According to DFT-HSE06, YHf2F11 (Ibam) has a calculated band-gap energy of 8.9 eV. At the DFT-r2SCAN level, Hf2Zr2CN3 (P3m1) ((0001) biaxial strain, ε = +3%) shows a calculated band-gap energy of 0.0 eV. At the r²SCAN+U level, Ba2TaVO6 (I4/mmm) shows a calculated band-gap energy of 0.8 eV. According to r²SCAN+rVV10, BaAu2SnBi (P21/m) has a calculated band-gap energy of 0.0 eV.